Calculated properties

According to r²SCAN, interstitial H in NbMo4B5 [I41/a] has an E$_{bind}$ (single H interstitial) of -1.13 eV, a ΔV on adding one H atom of 2.7 Å³ and a net cell magnetic moment change ΔM for one added H atom of 0.00 Bohr magnetons.